Calculations on Cr3 V4 (R3̄m) with r²SCAN yield a max. atomic-sphere spin moment ms of 1.75 μB.

Calculations on O4 Ta1 V1 (P2/c) with r2SCAN+U yield a max. atomic-sphere spin moment ms of 1.53 μB.